Computed values

## NiWB in Pnma
DFT-r2SCAN results
colour CIELAB (L*): 79
colour CIELAB (a*): 0.00
colour CIELAB (b*): 3
colour CIELAB (C*): 3

## CaAgSn in P-6m2
DFT-r2SCAN results
colour CIELAB (L*): 81
colour CIELAB (a*): -3
colour CIELAB (b*): 0.00
colour CIELAB (C*): 3